Simulation summary

Crystal & Symmetry & Functional & Result \\
\hline
BiSe2 & C2/m & r²SCAN+rVV10 & mn* at 5° to the bc-plane normal 0.13 m₀; conduction-band effective mass along b 0.23 m₀; electron effective mass me* at 5° from c 0.43 m₀ \\
arsenopyrite-type RuSSb & - & r²SCAN & me* at 25° from the ab-plane normal 1.1 m₀; electron effective mass along a direction 25° from [100] 2.2 m₀; conduction-band effective mass along b 3.4 m₀ \\
SeS & C2 & r²SCAN+rVV10 & electron effective mass me* at 24° from c 0.29 m₀; mn* at 24° to the bc-plane normal 2.2 m₀; conduction-band effective mass along b 3.4 m₀ \\
Se₂V & P6̄m2, #187 & r²SCAN+rVV10 & effective mass of electrons in the (001) plane 0.86 m₀ \\
Al₃O₆Y & C2/c, #15 & r²SCAN & electron effective mass along a direction 26° from [100] 0.48 m₀; conduction-band effective mass along b 0.54 m₀; me* at 26° from the ab-plane normal 0.59 m₀ \\
DyN₃O₉ & P2₁/c, #14 & r²SCAN+rVV10 & conduction-band effective mass along b 2.5 m₀; electron effective mass me* at 2° from c 3.3 m₀; mn* at 2° to the bc-plane normal 15 m₀ \\
Cu₃NbSeTe₃ & R3m, #160 & r²SCAN+rVV10 & effective mass of electrons in the (001) plane 1.0 m₀; electron effective mass along the c axis 1.1 m₀ \\
C8H12O2 & P21/c & r²SCAN+rVV10 & electron effective mass along a direction 8° from [100] 0.70 m₀; conduction-band effective mass along b 0.93 m₀; me* at 8° from the ab-plane normal 1.2 m₀ \\
CsO₆Se₂Tl₃ & P3̄, #147 & r²SCAN & effective mass of electrons in the (001) plane 1.5 m₀; electron effective mass along the c axis 1.2 m₀ \\
MoB2O6 & Ibam & r²SCAN & electron effective mass along the c axis 2.3 m₀ \\
Ba₂P₃Pa & C2/m, #12 & r²SCAN+rVV10 & electron effective mass me* at 5° to [101] 0.45 m₀; conduction-band effective mass along b 0.55 m₀; electron effective mass me* at 3° to [101̄] 1.3 m₀ \\
Na2InNpCl8 & P-1 & r²SCAN+rVV10 & electron effective mass me* at 5° from c 0.46 m₀; electron effective mass me* at 7° to [110] 0.72 m₀; electron effective mass me* at 2° to [11̄0] 1.7 m₀ \\
F₆SnSr & R3̄, #148 & r²SCAN & effective mass of electrons in the (001) plane 0.66 m₀; electron effective mass along the c axis 0.58 m₀ \\
Na3LiPu2Se6 & C2/m & r²SCAN+rVV10 & electron effective mass along a direction 9° from [100] 5.5 m₀; conduction-band effective mass along b 22 m₀; me* at 9° from the ab-plane normal 30 m₀ \\
tysonite-type BiF₃ & - & r²SCAN & effective mass of electrons in the (001) plane 1.8 m₀; electron effective mass along the c axis 5.4 m₀ \\
FeHfRbS₃ & P1̄, #2 & r²SCAN & me*[100] 0.61 m₀; electron effective mass at 6° from the b axis 3.0 m₀; me* at 6° from the ab-plane normal 18 m₀ \\